Simulation summary

[hybrid DFT (HSE06)] LiCaSb (F-43m): volume = 24.7 Å³/atom
[DFT (r2SCAN)] holmium ytterbium oxide (Ho2Yb7O10) (Cmcm): volume = 13.7 Å³/atom